Calculated properties

Formula & Symmetry & Theory & Result \\
\hline
MoSSe & P2$_{1}$/m & rVV10 & unit cell volume 120.9 Å³; number of atoms in the cell 6 \\
NbHfSe$_{4}$ & C2/m & PBE+D3(BJ) & conventional cell volume 266.7 Å³; number of atoms in the cell 12; volume per atom 22.23 Å³ \\
HfSiO4 & Fmmm & r²SCAN & unit cell volume 1121 Å³; number of formula units Z 8 \\
RuCo$_{5}$TiTa & Pmm2 & SevenNet-0 (machine-learned potential) & volume of the conventional unit cell 98.84 Å³; number of formula units Z 1 \\
Co2Cu2Al3 & I4mm & GGA-PBEsol & cell volume V (Z = 2) 165.5 Å³ \\
NdRbO$_{2}$ & R-3m & r²SCAN & unit cell volume (hexagonal axes, Z = 3) 226.6 Å³ \\
SnMoO4 & C2/c & r2SCAN+U & unit cell volume (Z = 4) 364.1 Å³ \\
Cu$_{3}$S$_{2}$ & R32 & r²SCAN & cell volume V (hexagonal axes, 15 atoms) 226.6 Å³ \\
MgSiO$_{5}$Te & Pbcn & r2SCAN+rVV10 & unit cell volume 821.1 Å³; number of atoms in the cell 64; volume per atom 12.83 Å³ \\
Ti$_{5}$N$_{4}$ & I4/m & r²SCAN & conventional cell volume 188.8 Å³; number of atoms in the cell 18 \\
Si$_{2}$BAs & R3m & r²SCAN & volume of the unit cell (hexagonal axes) 203.2 Å³; number of formula units Z 3 \\
cadmium antimonide (CdSb) & Pbca & PET-OMat-S (machine-learned potential) & unit-cell volume (Z = 8) 483.5 Å³; volume per atom 30.22 Å³ \\